Simulation summary

| formula | symmetry | theory | result |
|---|---|---|---|
| orthorhombic barium metagermanate | - | r2SCAN | bulk modulus divided by modulus of rigidity 2.13; longitudinal speed of sound 4.25 km/s; transverse acoustic velocity 2.28 km/s; average sound velocity 2.55 km/s; Debye temperature 295 K; amorphous limit of the lattice thermal conductivity 0.74 W/m·K |
| BaVF6 | C2/m | r²SCAN+U | m$_{e}$* 11.00 m_0 |